Simulation summary

Compound, Functional, Remark, Result
LiTaO3(10−10) (lithium niobate structure)–V(110) interface, r²SCAN+rVV10, this method failed a lab check: a work of adhesion's change between two substrates, "work of interfacial separation per unit area 2.27 J/m2; min(W_sep, 2γ_metal) 2.27 J/m2; Young contact angle θ_Y 103 deg"
Fm-3m CsH(110) on R-3m RbLuSe2(10-14), r²SCAN+rVV10, -, interface separation energy 0.47 J/m2; closest atomic contact across the interface 2.08 Å; interface dipole (ID) -1.44 eV
P-6m2 MoC(10-10) with a Fm-3m ScAs(100) overlayer, r²SCAN+rVV10, -, interface separation energy 1.97 J/m2; closest atomic contact across the interface 2.01 Å; contact potential -1.04 eV
I4/mcm TlInTe2(110) with an I41/amd YVO4(100) overlayer, r²SCAN+rVV10, -, interface separation energy 0.350 J/m2; closest atomic contact across the interface 2.74 Å; interface dipole (ID) 0.249 eV
Fm-3m NaH(100) with a P42/mnm MgF2(100) overlayer, r²SCAN+rVV10, -, interface separation energy 0.303 J/m2; closest atomic contact across the interface 1.91 Å; interface dipole (ID) 0.935 eV
Ta2C(01−11) (anti-CdI2 structure)–AgMg(110) interface, r²SCAN+rVV10, -, "work of interfacial separation per unit area 2.33 J/m2; min(W_sep, 2γ_metal) 2.18 J/m2; Young contact angle θ_Y 0 deg; film–substrate separation 2.26 Å"
I-4 Ni3P(101) on P-1 Ca2V2O7(001), r²SCAN+rVV10, this method failed a lab check: work of separation, interface separation energy 1.24 J/m2
Imma Zn2SnO4(010) [spinel (110)] with a P4/mmm TiAlN2(001) [rock salt (100)] overlayer, r²SCAN+rVV10, this method failed a lab check: work of separation, interface separation energy 3.67 J/m2
R-3m Bi2Te3(0001) with a P63/mmc GaSe(0001) overlayer, r²SCAN+rVV10, -, interface separation energy 0.21 J/m2; closest atomic contact across the interface 3.73 Å; interface dipole (ID) -0.03 eV
"Pm-3m BaSnO3(110) with a Pa-3 PtAs2(110) overlayer, lattice match 2", r²SCAN+rVV10, -, interface separation energy 1.46 J/m2; closest atomic contact across the interface 2.12 Å; interface dipole (ID) 0.310 eV
I-42d CuGaSe2(110) with a Fm-3m SrF2(110) overlayer, r²SCAN+rVV10, -, interface separation energy 0.65 J/m2; closest atomic contact across the interface 1.90 Å; interface dipole (ID) -2.14 eV
P3m1 CuScS2(11-20) with a Pa-3 MgSe2(110) overlayer, r²SCAN+rVV10, -, interface separation energy 1.00 J/m2; closest atomic contact across the interface 2.48 Å; interface dipole (ID) 0.09 eV
Pnma Ru4Si3(001) on Fm-3m PbS(100), r²SCAN+rVV10, this method failed a lab check: work of separation, interface separation energy 1.68 J/m2
Fm-3m CaSe(100) with a F-43m LiAlSi(100) overlayer, r²SCAN+rVV10, -, interface separation energy 1.25 J/m2; closest atomic contact across the interface 2.48 Å; interface dipole (ID) 1.32 eV
"F-43m AlP(110) with a P4/nmm SnO(001) overlayer, lattice match 2", r²SCAN+rVV10, -, interface separation energy 0.568 J/m2; closest atomic contact across the interface 2.75 Å; interface dipole (ID) -0.860 eV
P6/mmm YCu5(10-10) with a P4/mmm MnPt(110) overlayer, r²SCAN+rVV10, -, interface separation energy 3.24 J/m2; closest atomic contact across the interface 2.52 Å; contact potential 1.18 eV
Im-3m Fe(111) with a P63/mmc Ru(0001) overlayer, r²SCAN+rVV10, -, interface separation energy 4.40 J/m2; closest atomic contact across the interface 2.35 Å; contact potential 1.37 eV
P4/nmm ZrS(001) with an Im-3m Li(100) overlayer, r²SCAN+rVV10, -, interface separation energy 0.834 J/m2; closest atomic contact across the interface 2.46 Å; contact potential -0.360 eV
R-3m YOF(0001) with a Fm-3m Ni(111) overlayer, r²SCAN+rVV10, this method failed a lab check: work of separation, interface separation energy 0.55 J/m2
F-43m ZnTe(110) with a Cmc21 Mg2PN3(100) overlayer, r²SCAN+rVV10, -, interface separation energy 0.41 J/m2; closest atomic contact across the interface 1.93 Å; interface dipole (ID) -1.00 eV
Fd-3m MgAl2O4(111) with a P-3m1 Ba5Nb4O15(0001) overlayer, r²SCAN+rVV10, -, interface separation energy 2.50 J/m2; closest atomic contact across the interface 1.89 Å; interface dipole (ID) -0.82 eV
R-3m MoB2(10-14) with a C2/m Ni3Sn4(001) overlayer, r²SCAN+rVV10, -, interface separation energy 2.50 J/m2; closest atomic contact across the interface 2.03 Å; contact potential -0.38 eV
R-3c ScBO3(10-11) with a Cmc21 Si2N2O(110) overlayer, r²SCAN+rVV10, -, interface separation energy 2.06 J/m2; closest atomic contact across the interface 1.61 Å; interface dipole (ID) 0.99 eV
P63mc CuI(11-20) with a Fm-3m CaF2(111) overlayer, r²SCAN+rVV10, -, interface separation energy 0.201 J/m2; closest atomic contact across the interface 2.15 Å; interface dipole (ID) -0.531 eV
ThO2(111) (fluorite structure)–Cu(001) interface, r²SCAN+rVV10, this method failed a lab check: a work of adhesion's change between two substrates, "work of interfacial separation per unit area 1.04 J/m2; min(W_sep, 2γ_metal) 1.04 J/m2; Young contact angle θ_Y 119 deg"
Fm-3m Pt(100) on Pa-3 RuS2(100), r²SCAN+rVV10, this method failed a lab check: work of separation, interface separation energy 2.85 J/m2
Cmc21 Si2N2O(110) with a Pmc21 AlInN2(010) [wurtzite (10-10)] overlayer, r²SCAN+rVV10, -, interface separation energy 2.08 J/m2; closest atomic contact across the interface 1.78 Å; interface dipole (ID) -0.773 eV
P-31m InSiTe3(0001) with a P63/mmc Ti(10-11) overlayer, r²SCAN+rVV10, this method failed a lab check: work of separation, interface separation energy 2.41 J/m2
"Fm-3m Cu(110) with a Fm-3m TiC(100) overlayer, lattice match 4", r²SCAN+rVV10, -, interface separation energy 2.31 J/m2; closest atomic contact across the interface 2.01 Å; contact potential -0.0267 eV
Cmcm NbB(010) with a Cmcm NiB(010) overlayer, r²SCAN+rVV10, -, interface separation energy 4.41 J/m2; closest atomic contact across the interface 2.07 Å; contact potential 1.09 eV
I41/a SrMoO4(001) with a Pm-3m YZn(100) overlayer, r²SCAN+rVV10, this method failed a lab check: work of separation, interface separation energy 1.83 J/m2
P-4m2 InGaSb2(100) [zincblende (110)] with a Pnma MoO3(100) overlayer, r²SCAN+rVV10, -, interface separation energy 0.361 J/m2; closest atomic contact across the interface 1.85 Å; interface dipole (ID) 2.40 eV